First-principles data

compound & space group & method & result \\
\hline
F4MnPd & Pmn21 & r2SCAN+U & conventional cell volume (12 atoms) 163.0 Å³ \\
indium telluride chloride & Pnnm & r2SCAN+rVV10 & conventional cell volume 383.3 Å³; number of atoms in the cell 12 \\